Calculated properties

compound & symmetry & theory & net magnetic moment [μB per atom] \\
\hline
U$_2$AsN$_2$ & No. 164 & DFT-r2SCAN & 0.60 \\